compound, symmetry, method, mean electron effective mass [electron masses]
trigonal DyPbTlCl6, P-31c, r2SCAN+rVV10, 1.80